monoclinic Y2AlCrO6 (space group P2_1/c) by r2SCAN+U -> bulk modulus 209 GPa
tetragonal MgMn5O8 (space group I-4m2) by r2SCAN+U shifted to the HSE06 gap -> refractive index at long wavelengths 2.09, electronic permittivity 4.38, refractive index at 589 nm 2.18, birefringence at long wavelengths 0.310, birefringence at 589 nm 0.344, Abbe number 13
triclinic Bi12FeTa3O28 (space group P1), gap: HSE06, wavelength: 589, thickness: 500 by r2SCAN with independent particles and HSE06's gap -> spread of the onset of absorption between polarisations 0.12 eV, absorption coefficient at 589 nm 6.12 per μm, limiting solar efficiency of a film 500 nm thick 28.7 %, electronic permittivity by independent particles 7.02
cubic Sr2CaIrO6 (space group Fm-3m) by r²SCAN -> net moment 0.00 μB per atom
GeV4S8 (space group I-4m2), (110) surface, ending in 2 S over 2 S and 2 V by r²SCAN -> moment within spheres of topmost atoms (V) 1.31 μB
AgHgNiF6 (space group C2/c) by HSE06 -> sizes of the largest moments within atomic spheres (Ni) 1.73 μB, sizes of the largest moments within atomic spheres (Ag) 0.61 μB
rhombohedral AuGaO2 (space group R-3m) by r²SCAN (remark: may be too low, without LO-TO splitting) -> highest phonon frequency 710 cm-1
amorphous Si0.4Y0.4La0.2O1.26N0.29 by a learned potential -> density 4.598 g/cm³, number density 71.514 atoms/nm³, mean coordination of the cations 5.675
tetragonal CuB3P2S2 (space group P-4m2) by HSE06 -> energy of formation -0.41 eV per atom
tetragonal TaSiAs (space group P4/nmm) by r²SCAN -> density 9.78 g/cm³, energy above competing phases -50 meV/atom, cohesive energy 5.68 eV/atom, states at Fermi level 0.24 per eV per atom
tetragonal BeMgO2 (space group I-42d) by r²SCAN -> volume 9.0 Å³ per atom
beta-Nb2N (space group P-31m) by r²SCAN -> net moment 0.00 μB per atom
Sc2PdSi2 (space group P4/mbm) by LDA -> density of states within about 0.2 eV of the Fermi level 0.593 states/eV per atom
CaAu4In (space group Cmcm) by r²SCAN -> states at the Fermi level 0.31 per eV per atom
orthorhombic La2YbH8 (space group Immm) by r²SCAN -> sizes of spin moments (with spin-orbit coupling, Yb) 0.14 μB, net spin moment (with spin-orbit coupling) 0.12 μB per formula unit
clinopyroxene ZnSiO3 (space group C2/c), neutral vacancy on the oxygen sublattice, site 8f at 0.12 0.26 0.13, O-rich by r²SCAN -> unrelaxed formation energy 5.91 eV, change of net moment 0.0 μB
trigonal LaScNi2Ga2(11-20) (space group P-3m1), 8.5 Å film by PBEsol -> theoretical band gap 0.00 eV
triclinic Cu3Mo2O8(OH)2 (space group P-1), at 300 K by r²SCAN -> frequency below which heat is carried (50%) 52 cm-1, frequency below which heat is carried (90%) 192 cm-1
rhombohedral AlCrO3 (space group R-3) by r2SCAN+U -> theoretical band gap 3.78 eV
BaPdAgSn2 (space group P4/nmm) by r²SCAN -> nearest neighbours (Pd–Sn) 2.71 Å, nearest neighbours (Ag–Sn) 2.84 Å, nearest neighbours (Ba–Sn) 3.62 Å
trigonal Pr2O3(0001) deposited on cubic Ge(100), lattice match 3 by r2SCAN+rVV10 -> work of separation 0.907 J/m², shortest distance across 1.81 Å, interface dipole -1.12 eV
Ca6GaAl (space group I4/mmm) by r²SCAN -> colour CIELAB (L*) 85, colour CIELAB (a*) 0.00, colour CIELAB (b*) 20, colour CIELAB (C*) 20
AgGa(S1−xSex)2 (x = 0.25) (space group I-42d), random alloy by HSE06 -> theoretical band gap with spin-orbit coupling 2.00 eV, theoretical gap bowing 0.11 eV
monoclinic Sr2Bi2O2Se3(0 1 0) (space group C2/m), 4.1 Å film by r²SCAN -> surface ionization energy 5.31 eV